HfSi (Cmcm) / DFT-PBEsol (remark: doubtful) / average electron speed at the Fermi level 5.346 10⁵ m/s
HgSbAs (P3m1) / HSE12s (remark: doubtful) / average electron speed at the Fermi level 9.333 10⁵ m/s
Ag2SbTe (P-6m2) / LDA (VWN) (remark: doubtful) / average electron speed at the Fermi level 7.663 10⁵ m/s
Mo2NiCo (P4/mmm), using the Mo2RhCo cell parameters / v2-sregTM (remark: doubtful) / average electron speed at the Fermi level 3.893 10⁵ m/s